When CoZn2F6 (C2/c) is calculated with r2SCAN+U shifted to the HSE06 gap, the n(0) is 1.54, the ε_∞ is 2.38, the RI at 589 nm is 1.55, the Δn (long-wavelength limit) is 0.003, the birefringence (λ = 589 nm) is 0.003 and the Abbe no. is 66.
We ran r2SCAN+rVV10 shifted to the HSE06 gap on C4H11Br2N (Pnma) and found that its n(0) is 1.68, its ε_∞ is 2.82, its RI at 589 nm is 1.71, its Δn (long-wavelength limit) is 0.139, its birefringence (λ = 589 nm) is 0.158 and its Abbe no. is 37.
We ran r2SCAN shifted to the HSE06 gap on Na6Si2S7 (C2/c) and found that its n(0) is 1.96, its ε_∞ is 3.84, its RI at 589 nm is 2.02, its Δn (long-wavelength limit) is 0.009, its birefringence (λ = 589 nm) is 0.009 and its Abbe no. is 22.
When Sb4Se3S3 (Pmc21) is calculated with r2SCAN+rVV10 shifted to the HSE06 gap, the n(0) is 3.70, the ε_∞ is 13.7, the RI at 589 nm is 4.83, the Δn (long-wavelength limit) is 0.640, the birefringence (λ = 589 nm) is 1.536 and the direct-transition absorption onset at α = 1 × 10⁴ cm⁻¹ is 1.60 eV.
When NaIn2PuI6 (R3) is calculated with r2SCAN+rVV10 shifted to the HSE06 gap, the n(0) is 2.08, the ε_∞ is 4.34, the RI at 589 nm is 2.19, the Δn (long-wavelength limit) is 0.052, the birefringence (λ = 589 nm) is 0.078 and the direct-transition absorption onset at α = 1 × 10⁴ cm⁻¹ is 2.38 eV.
When Ac2TeSe2 (P-3m1) is calculated with r2SCAN+rVV10 shifted to the HSE06 gap, the n(0) is 2.52, the ε_∞ is 6.35, the RI at 589 nm is 2.70, the Δn (long-wavelength limit) is 0.035, the birefringence (λ = 589 nm) is 0.041 and the Abbe no. is 11.
When CoCrO4·H2O (C2/c) is calculated with r2SCAN+U shifted to the HSE06 gap, the n(0) is 2.13, the ε_∞ is 4.55, the RI at 589 nm is 2.29, the Δn (long-wavelength limit) is 0.193, the birefringence (λ = 589 nm) is 0.238 and the Abbe no. is 7.9.
When Tl6MgI2Br6 (Fm-3m) is calculated with r2SCAN shifted to the HSE06 gap with spin–orbit coupling, the n(0) is 2.17, the ε_∞ is 4.70, the RI at 589 nm is 2.34, the direct-transition absorption onset at α = 1 × 10⁴ cm⁻¹ is 2.72 eV, the theoretical absorption onset energy minus bandgap is 0.15 eV and the direct-transition absorption onset at α = 10 × 10⁴ cm⁻¹ is 3.21 eV.